r²SCAN+rVV10 with HSE06 band edges predicts that a missing Cs atom in Cs₂Te₃ (Cmc2₁, No. 36) (position 4a, x/a = 0, y/b = 0.08, z/c = 0) has a (0/+1) donor level above the valence band of 0.22 eV, a donor ionization energy (0/+1) of 0.95 eV, an acceptor ionization energy (-1/0) of 0.41 eV and a (-1/0) acceptor level below the conduction band of 0.75 eV. r²SCAN shifted to the HSE06 gap gives Ca₃Sn₂S₇ (Pbam, No. 55) an a-axis refractive index at 589 nm of 2.89, a RI at 589 nm (along b) of 2.79 and a c-axis refractive index at 589 nm of 2.65. r²SCAN+U predicts that NaTi₂Cl₆ (C2/m, No. 12) has a second-order elastic constant C44 of 11.3 GPa, a second-order elastic constant C55 of 12.2 GPa, a second-order elastic constant C66 of 15.7 GPa, a second-order elastic constant C15 of -2.4 GPa, a second-order elastic constant C25 of 2.4 GPa and a second-order elastic constant C35 of 1.6 GPa. HSE06 predicts that Li2CaTa2O7 (Pnma) has a calculated direct gap Eg^dir of 4.56 eV, a calculated fundamental gap including spin–orbit effects of 4.53 eV and a calculated minimum direct band gap with spin-orbit coupling of 4.55 eV. r²SCAN+rVV10 predicts that C₁₄H₁₃N₅OZn (P-1, No. 2) has a 2p orbital population per N atom (occupied states) of 3.4, an occupied N 2p band center relative to the valence band maximum of -4.57 eV, a 1s orbital population per H atom (occupied states) of 0.7 and an occupied H 1s band center relative to the valence band maximum of -6.02 eV. r²SCAN+U predicts that Ra2HoCu2CoO7 (Pmmm) (remark: 4f levels left out) has an energy above the hull (EAH) of 32 meV/atom, a density of 8.38 g cm⁻³ and a M_tot (excl. 4f) of 0.00 μB per formula unit. r2SCAN predicts that Ti₂Mo₅ (I4/mmm, No. 139) has a density of 8.734 g cm⁻³, a mean nearest-neighbor separation of 2.706 Å, a cell length a of 3.139 Å, a unit-cell edge length c of 22.21 Å and a ⟨dNN⟩ (Ti site, 8-fold coordination) of 2.754 Å. r2SCAN predicts that FeCo₈Ir₂ (C2/m, No. 12) has a magnetisation μ0M of 1.75 T and a spin polarization ratio at the Fermi level of -59 %.